DFT results

Compound & Space group & Functional & Remark & M_tot [μB per formula unit] \\
\hline
cesium osmium oxide (Cs₂Os₂O₉) & R3̄m & r²SCAN & - & 0.00 \\
CaNi2Ga & P63/mmc & r²SCAN+rVV10 & - & 0.00 \\
Hf₃Mn₃Ge₂Si & P6̄2m & r²SCAN & - & 8.11 \\
hexagonal Mn₃Ge & P6₃/mmc & r²SCAN & - & 2.6 \\
lithium manganese vanadium oxide (Li₂MnV₃O₈) & R3m & revTPSS & another spin order may be lower & 8.00 \\
lead zinc oxide (PbZn₂O₄) & R3̄ & r²SCAN & - & 0.00 \\
Ti3Co2Cu & P-3m1 & r²SCAN+rVV10 & another spin order may be lower & 0.90 \\
calcium lutetium aluminum silicide (CaLuAlSi₂) & Pnma & r²SCAN & - & 0.00 \\
AlPO₄ (aluminum orthophosphate) & C222₁ & r²SCAN+D4 & - & 0.00 \\
RhCo intermetallic & P6̄m2 & LDA & - & 1.83 \\
tetragonal copper manganese arsenide & - & r²SCAN & - & 0.00 \\
Ti₂VIr intermetallic & Fm3̄m & PBEsol & - & 1.34 \\
VPtSe4 & C2/m & PBE+D3(BJ) & another spin order may be lower & 1.22 \\
La5Co2Zn & I4/mcm & r²SCAN & - & 0.00 \\
LiTiAl2 & I4/mmm & r²SCAN & - & 0.00 \\
lithium vanadium fluoride (Li₂V₅F₁₂) & P312 & PBE & - & 9.00 \\
tin iridium oxide (SnIrO₄) & Pmma & r²SCAN+rVV10 & the magnetic order is undecided & 0.03 \\
PuClF & P6̄m2 & r²SCAN & - & 0.00 \\
iron platinum boride (Fe₃PtB₂) & P1̄ & r²SCAN & - & 7.35 \\
Y₂MnRe₃Al₄C₂ & Fmmm & r²SCAN & another spin order may be lower & 1.44 \\
LiBC3 & Cmmm & PBEsol & - & 0.00 \\
Ni5ZnGa2 & Cmmm & r²SCAN & - & 0.00 \\
β-gadolinium dihydride & - & r²SCAN & - & 0.00 \\
AgZn₈Sb₁₆F₆₃ & Cm & rev-vdW-DF2 & - & 0.00 \\